Calculated properties

compound & space group & method & remark & highest zone-center phonon [cm⁻¹] \\
\hline
Fe$_2$Cs$_4$O$_5$ & C2/c, #15 & r2SCAN+U & without LO-TO splitting & 726 \\